formula	symmetry	system	theory	result
Bi2 Po2 S1	-	freestanding sheet	MS0	electron affinity 4.3 eV
Zr2N2O	I4/mmm	(101) surface, 11.3 Å film	r²SCAN	surface electron affinity 2.7 eV
Fe1 O4 Ru1 (001) surface	#14	top layer 2 O, then FeRu, from the bulk band edges	HSE06	surface electron affinity 5.5 eV
Ba3 Mg1 O6 Pt1 (10-11) surface	#167	top layer O, then BaMg, from the bulk band edges	r²SCAN	surface electron affinity 0.6 eV